First-principles data

Calculations on Mn2FePdNi2 (P4mm) with r²SCAN+rVV10 yield a net magnetization of 2.15 μ_B/atom.
Calculations on electrons in YOF (Pnma) with HSE06 with spin–orbit coupling yield a Seebeck coefficient at 900 K and a carrier concentration of 1e+18 cm⁻³ of -606 uV/K, a Seebeck coefficient at 900 K and a carrier concentration of 1e+19 cm⁻³ of -410 uV/K, a Seebeck coefficient at 900 K and a carrier concentration of 1e+20 cm⁻³ of -235 uV/K and a Seebeck coefficient at 900 K and a carrier concentration of 1e+21 cm⁻³ of -144 uV/K.
Calculations on rhombohedral CaAl2Sb2O7 (R32, #155) (absolute temperature 300 K) with r²SCAN yield a κL along a in a single 100 nm grain of 3.6 W/m-K, a b-axis lattice thermal conductivity of a single 100 nm grain of 3.6 W/m-K and a lattice thermal conductivity along the c axis within a single 100 nm grain of 2.9 W/m-K.
With r²SCAN, we obtain for BaY3F11 (P-1) a nearest-neighbour bond length d(Y–F) of 2.22 angstrom and a nearest-neighbour bond length d(Ba–F) of 2.59 angstrom.
Calculations on the (Mg_Tl + Tl_Mg) defect complex in orthorhombic intermetallic La3Mg2Au3Tl (Amm2, #38) (charge: 0) with r²SCAN yield a formation energy of a close antisite pair of 0.25 eV.
With HSE06+D3, we obtain for a 2D form of rhombohedral LuH2Br (R-3m, #166) (2-layer slab) a cleavage energy of 0.20 J/m2.
Calculations on F at the O position (F(O)) in beta-dibarium titanate (Wyckoff 4e, x = 0.28, y = 0.01, z = 0.57) with r²SCAN with HSE06 band edges (remark: further charges may be stable) yield a ZPL position for hole capture by a center of charge 0 of 4.57 eV, a Franck–Condon shift for hole capture at charge 0 of 1.46 eV, an average vibrational quantum for hole capture by a center of charge 0 of 52 meV, a Huang–Rhys factor S (lower bound, hole capture, q = 0) of 27.8, a classical barrier for nonradiative hole capture in charge state 0 of 1.66 eV and a peak photon energy emitted if hole capture by the 0 charge state is radiative of 3.11 eV.
With r²SCAN, we obtain for cubic silver manganese sulfide (AgMn4S8) (F-43m, #216) a bulk modulus B0 of 62 GPa.
Calculations on cubic silver telluride (AgTe3) (Im-3m, #229) with r²SCAN+rVV10 yield a net magnetization of 0.00 μ_B/atom.
Calculations on cubic intermetallic Ca2AgSn (Fm-3m, #225) with GGA-PBEsol yield a bulk modulus B0 of 45 GPa.
Calculations on orthorhombic intermetallic ZrIr2Sn (Cmcm, #63) with GGA-PBEsol yield a calculated band gap of 0.00 eV.
Calculations on trigonal francium potassium cadmium fluoride (Fr3KCd2F9) (P-3m1, #164) with r²SCAN yield a net spin moment with SOC of 1.00 μB per formula unit.
Calculations on rocksaline MgMoN2 ((10-10) plane strained biaxially by -1.5%) with optB88-vdW yield an E_strain of 8.382 meV per atom and an avg. in-plane stress (+ = tension) of -9.021 GPa.
Calculations on monoclinic C11H10CrO3 (P21/m, #11) with r²SCAN+rVV10 yield a C11 of 22.6 GPa, a C12 of 7.9 GPa, a C13 of 7.6 GPa, a C22 of 23.4 GPa, a C23 of 2.5 GPa and a C33 of 21.9 GPa.
With HSE, we obtain for tetragonal tantalum nickel silicide (TaNi2Si2) (I4/mmm, #139) a formation energy per atom of -0.57 eV atom⁻¹.
With r²SCAN+rVV10, we obtain for a CdGeAs2(110)/LaVO4(010) junction, lattice match 2 a work of separation W_sep of 0.447 J/m2, a minimum interfacial distance of 1.92 angstrom and an interfacial dipole shift of 0.795 eV.